{"compound": "Rh₂VTi", "space_group": "Amm2, #38", "method": "r²SCAN", "magnitude of the V quadrupole coupling constant [MHz]": 1.67, "V NQR frequency ν_NQR (highest line) [MHz]": 0.344, "V_zz at the Rh nucleus [×10²¹ V/m²]": -2.80, "Rh quadrupolar asymmetry parameter η_Q": 0.50}
{"compound": "Hf₇ScN₁₀", "space_group": "Pm, #6", "method": "r²SCAN", "G [GPa]": 120, "Young's modulus E [GPa]": 296}